DFT results

According to DFT-r2SCAN, VSiO(PO4)2 in P-1 has a volume of the conventional unit cell of 360.9 Å³ and a number of formula units Z of 2.
At the DFT-HSE06 level, Mg3HfZr2Ir3Al3 in Imm2 shows a unit cell volume (Z = 2) of 392.6 Å³ and a volume per atom of 16.36 Å³.
According to rev-vdW-DF2, CaZnPH in R-3m has a unit-cell volume (hexagonal axes) of 400.3 Å³ and a number of atoms in the cell of 24.
According to OFR2, ordered In0.5Ga0.5P in P3m1 has a volume of the conventional unit cell of 90.63 Å³, a number of atoms in the cell of 4 and a volume per atom of 22.66 Å³.
According to DFT-PBEsol, CoSi in R-3m has a unit cell volume (hexagonal axes) of 142.9 Å³, a number of atoms in the cell of 12 and a volume per atom of 11.91 Å³.
According to r2SCAN+rVV10, Hg4ZnSe5 in R3m has a unit-cell volume (hexagonal axes) of 829.5 Å³ and a number of formula units Z of 3.
According to DFT-r2SCAN, Co15Ga16Sn in Fm-3m has a cell volume V (128 atoms) of 1564 Å³ and a volume per atom of 12.22 Å³.
According to DFT-r2SCAN, Ba2InGaO5 in Ima2 (remark: doubtful) has a cell volume V of 566.1 Å³, a number of formula units Z of 4 and a volume per atom of 15.73 Å³.
According to PET-OMat-S (machine-learned potential), Ni2In-type Mn2Sn has a unit cell volume of 96.23 Å³ and a number of atoms in the cell of 6.
According to DFT-r2SCAN, LaPt2P2 in I4/mmm has a conventional cell volume (20 atoms) of 360.2 Å³ and a volume per atom of 18.01 Å³.
At the DFT-r2SCAN level, Li3Au2Ge2 in R-3m shows a volume of the conventional unit cell (hexagonal axes) of 340.8 Å³, a number of atoms in the cell of 21 and a volume per atom of 16.23 Å³.
According to DFT-PBEsol, TiZrW2N4 in Amm2 has a volume of the unit cell of 165.0 Å³, a number of formula units Z of 2 and a volume per atom of 10.31 Å³.
According to DFT-PBEsol, CaCo2P2 in I4/mmm has a unit cell volume (10 atoms) of 136.0 Å³.
According to DFT-r2SCAN, Tb2FeCoSi2 in Pmn21 has a unit cell volume of 208.3 Å³ and a number of formula units Z of 2.
According to PET-OMat-S (machine-learned potential), MgPd3Co2 in P-3m1 has a unit cell volume of 85.32 Å³ and a number of formula units Z of 1.
At the PET-MAD-S 1.6 (machine-learned potential) level, SnGeSi12 in R3m shows a unit-cell volume (hexagonal axes) of 892.6 Å³ and a number of atoms in the cell of 42.